Calculated properties

DFT (r2SCAN) run on Mg2Rh2P in P4/mbm finished: bare conduction-electron plasma energy Ep = 4.48 eV, lowest principal unscreened plasma frequency = 3.86 eV, lowest volume plasmon energy Ep = 13.74 eV, solar absorptance of an opaque sample = 46 %, VLT (10 nm film) = 27 %, hyperbolic spectral bandwidth Δ(ħω) = 0.00 eV
DFT (r2SCAN) run on HoAl2 in Fd-3m finished: bare conduction-electron plasma energy Ep = 3.82 eV, lowest volume plasmon energy Ep = 14.88 eV, solar absorptance of an opaque sample = 40 %, VLT (10 nm film) = 13 %, mean imaginary dielectric constant ε₂ due to interband transitions at wavelengths of 800 to 2500 nm = 32
DFT (r2SCAN) run on ordered ScSe0.25S0.75 in Cmmm finished: bare conduction-electron plasma energy Ep = 4.04 eV, lowest principal unscreened plasma frequency = 3.32 eV, lowest volume plasmon energy Ep = 2.74 eV, width Δ(ħω) of the transparency band above the plasmon = 0.00 eV, quasi-static Q_LSPR (−ε1/ε2) at 633 nm = 1.2, solar absorptance of an opaque sample = 38 %
DFT (r2SCAN) run on BaMg2AgSi in I4mm finished: bare conduction-electron plasma energy Ep = 3.89 eV, lowest principal unscreened plasma frequency = 3.70 eV, lowest volume plasmon energy Ep = 10.17 eV, solar absorptance of an opaque sample = 48 %, VLT (10 nm film) = 22 %, hyperbolic spectral bandwidth Δ(ħω) = 0.00 eV
DFT (r2SCAN) run on BiO2 in P42/mnm finished: bare conduction-electron plasma energy Ep = 3.64 eV, lowest volume plasmon energy Ep = 1.54 eV, width Δ(ħω) of the transparency band above the plasmon = 0.76 eV, solar absorptance of an opaque sample = 65 %, VLT (10 nm film) = 86 %, hyperbolic spectral bandwidth Δ(ħω) = 0.00 eV
DFT (r2SCAN) run on Cu5Ag in Cmmm finished: bare conduction-electron plasma energy Ep = 8.81 eV, lowest principal unscreened plasma frequency = 8.71 eV, quasi-static Q_LSPR (−ε1/ε2) at 633 nm = 1.4, solar absorptance of an opaque sample = 19 %, VLT (10 nm film) = 42 %, hyperbolic spectral bandwidth Δ(ħω) = 0.00 eV
DFT (r2SCAN) run on V2MoB2 in P4/mbm finished: bare conduction-electron plasma energy Ep = 3.92 eV, lowest principal unscreened plasma frequency = 3.64 eV, lowest volume plasmon energy Ep = 12.40 eV, solar absorptance of an opaque sample = 41 %, VLT (10 nm film) = 16 %, hyperbolic spectral bandwidth Δ(ħω) = 0.00 eV
r2SCAN+rVV10 run on Sr2CaPd3Bi4 in P-4m2 finished: bare conduction-electron plasma energy Ep = 2.78 eV, lowest principal unscreened plasma frequency = 1.66 eV, lowest volume plasmon energy Ep = 11.84 eV, solar absorptance of an opaque sample = 51 %, VLT (10 nm film) = 42 %, hyperbolic spectral bandwidth Δ(ħω) = 0.00 eV